r²SCAN run on Al5Na5K10H26 (Imm2) finished: unit cell volume (Z = 2) = 1329 Å³, volume per atom = 14.45 Å³
SOGGA run on PbSnGe4 (Cm) finished: unit-cell volume (12 atoms) = 323.1 Å³
HSE run on GaAg2BaGe (I4mm) finished: cell volume = 235.0 Å³, number of formula units Z = 2
r²SCAN run on ZnLiPS4 (I-4) finished: volume of the conventional unit cell (14 atoms) = 297.7 Å³